DFT results

Crystal & Symmetry & Method & Unit cell volume (Z = 4) [Å³] \\
\hline
willemite-II silicon nitride & I-43d, #220 & vdW-DF-C09 & 273.5 \\